Simulation summary

Compound; Symmetry; Case; Theory; Result
cadmium-doped GaSe with a dopant concentration of 10^16.6 cm⁻³, grown at 700 °C and anion share 0.9; -; -; r²SCAN; "log10 of the holes per cm³ 16.44; log10 of the compensating charge per cm³ 12.49; log10 of the solubility per cm³ 17.44; supersaturation -0.258 eV"
Mg5ZnO6; P2/m; -3.6% uniaxial deformation along [001], cell otherwise fixed; PBE; calculated band gap 3.7 eV